We ran r²SCAN on Ca2Ni3AlAs4 in P-4m2, #115 and found that its position of the reflectivity dip is 600 nm and its R at the reflectance dip is 35 %.

When ZrNi4Cu in F-43m, #216 is calculated with r²SCAN, the position of the reflectivity dip is 400 nm and the R at the reflectance dip is 48 %.

We ran r²SCAN on Sc2ZrSnB in P4/mmm and found that its position of the reflectivity dip is 400 nm and its R at the reflectance dip is 47 %.

We ran r2SCAN+rVV10 on Ca2InBiSb in P21/m, #11 and found that its position of the reflectivity dip is 460 nm and its R at the reflectance dip is 39 %.

When V3MoRu2 in Cmmm, #65 is calculated with r²SCAN, the position of the reflectivity dip is 650 nm and the R at the reflectance dip is 61 %.

We ran r²SCAN on La3InGe2 in Immm, #71 and found that its position of the reflectivity dip is 600 nm and its R at the reflectance dip is 48 %.

We ran r²SCAN on BaCaGa4 in Immm, #71 and found that its position of the reflectivity dip is 530 nm and its R at the reflectance dip is 30 %.

We ran r²SCAN on LaScSi3 in Cmcm, #63 and found that its position of the reflectivity dip is 410 nm and its R at the reflectance dip is 41 %.